SrCa3Mg2Ir2O12 [Pn-3] by r²SCAN → m_net per magnetic atom (spins free to rotate) 0.00 μB